formula, symmetry, system, method, remark, result
orthorhombic V4WRh5, "Pmmm, #47", -, r2SCAN meta-GGA, "metallic, and in good metals electrons carry most of the heat", "B/G 2.32; longitudinal acoustic velocity 5.92 km s⁻¹; S-wave velocity VS 3.10 km s⁻¹; average sound velocity 3.47 km s⁻¹; Debye temp. 431 K; κL,min 1.2 W m⁻¹ K⁻¹"
hexagonal BaCa3S4, "P6_3/mmc, #194", -, r2SCAN+rVV10, without LO-TO splitting, highest phonon wavenumber at q = 0 (without LO–TO splitting) 335 cm-1
monoclinic C8H24Cl2N2Si4, "P2_1/c, #14", -, r2SCAN+rVV10, -, avg. Bader vol. (N) 19.3 Å³; avg. Bader vol. (H) 7.3 Å³; avg. Bader vol. (Si) 4.1 Å³; avg. Bader vol. (C) 14.5 Å³; avg. Bader vol. (Cl) 35.4 Å³
monoclinic LiLa3MnO7, "P2_1/m, #11", (10-2) facet, r2SCAN+U, -, γ_surf 1.09 J m-2
monoclinic Pb3BeSSe3, "Cm, #8", -, MACE-MPA-0 (machine-learned potential), without LO-TO splitting, highest phonon wavenumber at q = 0 (without LO–TO splitting) 447 cm-1
cubic boron nitride, "F-43m, #216", "B-vacancy-assisted migration of B-site Al, zinc-blende, triply negative", r2SCAN meta-GGA, -, E_mig for 3D diffusion 3.34 eV; energy of the highest-lying transition state in which the impurity atom moves 0.57 eV
Li5Cu3O6, P1, -, r2SCAN meta-GGA, -, electron DOS mass mde 2.9 m_e; effective DOS Nc (T = 300 K) 1.2e+20 cm⁻³; energy separation to the next conduction band of the same spin 0.32 eV; effective hole mass 11 m_e; hole DOS effective mass 12 m_e; effective density of states in the valence band at 300 K 1.1e+21 cm⁻³
ZrTeSe4, P2/m, -, r2SCAN+rVV10, -, calculated Eg (monolayer) 1.14 eV; calculated minimum direct band gap of the monolayer 1.20 eV; calculated monolayer bandgap with SOC 1.07 eV
cubic Nb6IrGa, "Pm-3, #200", -, r2SCAN meta-GGA, -, B0 203 GPa
Heusler Co2FeGa, -, "(111) facet, terminated by a half layer of Co over Fe and, on the other side, terminated by a half layer of Co over Ga", r2SCAN meta-GGA, -, mean surface energy γ 2.56 J m-2; isotropic part of the mean tensile surface stress 1.5 N/m
rhombohedral CaGeF, "R-3m, #166", -, r2SCAN meta-GGA, -, "B/G 1.53; longitudinal acoustic velocity 5.62 km s⁻¹; S-wave velocity VS 3.32 km s⁻¹; average sound velocity 3.68 km s⁻¹; Debye temp. 415 K; κL,min 0.98 W m⁻¹ K⁻¹"
rhombohedral KSn6Ge24MoTe32, "R3m, #160", (11-20) facet, r2SCAN+rVV10, -, γ_surf 0.45 J m-2